Simulation summary

Calculations on a Cd-on-In antisite defect in Ag1 Cd1 In1 Se3 in Cm (in the growth that favours it most) with r2SCAN+rVV10 with HSE06 band edges (remark: further charges may be stable) yield a defect formation energy at the valence band maximum (q = +1) of 1.41 eV, a defect formation energy at the valence band maximum (q = 0) of 0.58 eV and a defect formation energy at the valence band maximum (q = -1) of 0.76 eV. Calculations on Ba on K's site in K2LiAlP2 in Ibam (in the growth that favours it most) with r2SCAN with HSE06 band edges (remark: further charges may be stable) yield a defect formation energy at the valence band maximum (q = +1) of -1.02 eV, a defect formation energy at the valence band maximum (q = 0) of 1.30 eV and a defect formation energy at the valence band maximum (q = -1) of 4.17 eV. With r2SCAN with HSE06 band edges, we obtain for Y on Sc's site in YSc3Se6 in P21/m (site 2e at 0.71 0.25 0.98, in the growth that favours it most) a defect formation energy at the valence band maximum (q = 0) of 0.01 eV. With r2SCAN with HSE06 band edges, we obtain for Ni on Pb's site in Pb2B2O5 in P1 (site 1a at 0.75 0.49 0.17, in the growth that favours it most) a defect formation energy at the valence band maximum (q = +4) of 0.41 eV, a defect formation energy at the valence band maximum (q = +2) of 0.57 eV, a defect formation energy at the valence band maximum (q = +1) of 0.37 eV, a defect formation energy at the valence band maximum (q = 0) of 1.00 eV, a defect formation energy at the valence band maximum (q = -1) of 4.01 eV and a defect formation energy at the valence band maximum (q = -2) of 8.08 eV. Calculations on a missing Y atom in Cu3 Sb4 Y3 in I-43d (in the growth that favours it most) with r2SCAN with HSE06 band edges yield a defect formation energy at the valence band maximum (q = 0) of 1.91 eV, a defect formation energy at the valence band maximum (q = -1) of 1.92 eV and a defect formation energy at the valence band maximum (q = -3) of 2.40 eV. With r2SCAN+rVV10 with HSE06 band edges, we obtain for N substituting for S in S1 Te4 Zn5 in Imm2 (in the growth that favours it most) a defect formation energy at the valence band maximum (q = 0) of 2.03 eV and a defect formation energy at the valence band maximum (q = -1) of 2.08 eV. Calculations on As substituting for P in ZB indium phosphide (in the growth that favours it most) with r2SCAN+rVV10 with HSE06 band edges yield a defect formation energy at the valence band maximum (q = 0) of 0.02 eV. Calculations on a N-on-B antisite defect in lithium boron nitride in P2_1/c (in the growth that favours it most) with r2SCAN with HSE06 band edges yield a defect formation energy at the valence band maximum (q = -4) of 18.08 eV. With r2SCAN with HSE06 band edges, we obtain for a missing Y atom in Ag1 Se2 Y1 in P2_12_12_1 (in the growth that favours it most) a defect formation energy at the valence band maximum (q = +3) of 2.47 eV, a defect formation energy at the valence band maximum (q = +2) of 2.41 eV, a defect formation energy at the valence band maximum (q = +1) of 2.37 eV, a defect formation energy at the valence band maximum (q = -1) of 2.73 eV and a defect formation energy at the valence band maximum (q = -2) of 2.79 eV. With r2SCAN+rVV10 with HSE06 band edges, we obtain for O on P's site in K2Mg2AsP in P4mm (in the growth that favours it most) a defect formation energy at the valence band maximum (q = +1) of 0.67 eV, a defect formation energy at the valence band maximum (q = 0) of 2.33 eV and a defect formation energy at the valence band maximum (q = -1) of 4.75 eV. Calculations on Mn substituting for Sc in scandium tellurate in P4_2/mnm (in the growth that favours it most) with r2SCAN with HSE06 band edges yield a defect formation energy at the valence band maximum (q = 0) of 0.49 eV, a defect formation energy at the valence band maximum (q = -1) of 3.00 eV, a defect formation energy at the valence band maximum (q = -2) of 7.20 eV, a defect formation energy at the valence band maximum (q = -3) of 11.04 eV and a defect formation energy at the valence band maximum (q = -4) of 14.33 eV. With r2SCAN+rVV10 with HSE06 band edges, we obtain for an interstitial H atom in Al3 Ga1 Sb4 in P-43m (in the growth that favours it most) a defect formation energy at the valence band maximum (q = +1) of 1.42 eV, a defect formation energy at the valence band maximum (q = 0) of 2.29 eV and a defect formation energy at the valence band maximum (q = -1) of 2.50 eV. Calculations on N substituting for S in Cd1 Hg1 Mg2 S4 in I-42m (in the growth that favours it most) with r2SCAN with HSE06 band edges yield a defect formation energy at the valence band maximum (q = +2) of 3.16 eV, a defect formation energy at the valence band maximum (q = +1) of 3.60 eV and a defect formation energy at the valence band maximum (q = -1) of 5.12 eV. Calculations on F substituting for O in Lu1 O2 Rb1 in R-3m (in the growth that favours it most) with r2SCAN with HSE06 band edges (remark: further charges may be stable) yield a defect formation energy at the valence band maximum (q = +1) of -2.24 eV and a defect formation energy at the valence band maximum (q = 0) of 2.74 eV. Calculations on a missing Sc atom in scandium oxysulfide in P6_3/mmc (in the growth that favours it most) with r2SCAN with HSE06 band edges yield a defect formation energy at the valence band maximum (q = +1) of 3.38 eV, a defect formation energy at the valence band maximum (q = 0) of 4.88 eV, a defect formation energy at the valence band maximum (q = -1) of 5.43 eV, a defect formation energy at the valence band maximum (q = -2) of 5.72 eV and a defect formation energy at the valence band maximum (q = -3) of 6.68 eV. With r2SCAN with HSE06 band edges, we obtain for an interstitial H atom in Al1 Ga1 P2 in R3m (in the growth that favours it most) a defect formation energy at the valence band maximum (q = +1) of 1.05 eV, a defect formation energy at the valence band maximum (q = 0) of 3.01 eV and a defect formation energy at the valence band maximum (q = -1) of 3.40 eV. Calculations on interstitial H in TlSbP2Se6 in P21 (in the growth that favours it most) with r2SCAN+rVV10 with HSE06 band edges (remark: further charges may be stable) yield a defect formation energy at the valence band maximum (q = +3) of 0.98 eV, a defect formation energy at the valence band maximum (q = +2) of 1.30 eV, a defect formation energy at the valence band maximum (q = +1) of 0.36 eV and a defect formation energy at the valence band maximum (q = -1) of 2.35 eV. Calculations on Tm substituting for In in As3 Ga2 In1 in Cc (in the growth that favours it most) with r2SCAN+rVV10 with HSE06 band edges yield a defect formation energy at the valence band maximum (q = 0) of 2.06 eV. With r2SCAN with HSE06 band edges, we obtain for an interstitial H atom in Ga2 Ru1 in Fddd (in the growth that favours it most) a defect formation energy at the valence band maximum (q = +1) of 1.56 eV and a defect formation energy at the valence band maximum (q = 0) of 2.13 eV. With r2SCAN with HSE06 band edges, we obtain for an O interstitial in M'-lutetium tantalate (in the growth that favours it most) a defect formation energy at the valence band maximum (q = +2) of 1.15 eV, a defect formation energy at the valence band maximum (q = +1) of 1.69 eV, a defect formation energy at the valence band maximum (q = 0) of 2.66 eV, a defect formation energy at the valence band maximum (q = -1) of 5.42 eV and a defect formation energy at the valence band maximum (q = -2) of 7.83 eV. Calculations on a missing P atom in Nd1 P1 S1 in Pnma (in the growth that favours it most) with r2SCAN with HSE06 band edges yield a defect formation energy at the valence band maximum (q = +3) of 1.60 eV, a defect formation energy at the valence band maximum (q = +2) of 1.07 eV, a defect formation energy at the valence band maximum (q = +1) of 1.19 eV, a defect formation energy at the valence band maximum (q = 0) of 1.32 eV and a defect formation energy at the valence band maximum (q = -1) of 1.71 eV. Calculations on As substituting for P in P2 Pt1 Si3 in P1 (site 1a at 0.44 0.68 0.33, in the growth that favours it most) with r2SCAN with HSE06 band edges yield a defect formation energy at the valence band maximum (q = 0) of -0.03 eV. Calculations on an O interstitial in Ag1 Cu3 O2 in R-3m (in the growth that favours it most) with r2SCAN with HSE06 band edges yield a defect formation energy at the valence band maximum (q = -2) of 4.75 eV. With r2SCAN with HSE06 band edges, we obtain for Mo substituting for As in barium arsenate in R-3m (in the growth that favours it most) a defect formation energy at the valence band maximum (q = +1) of -3.75 eV, a defect formation energy at the valence band maximum (q = 0) of 0.81 eV and a defect formation energy at the valence band maximum (q = -1) of 6.21 eV.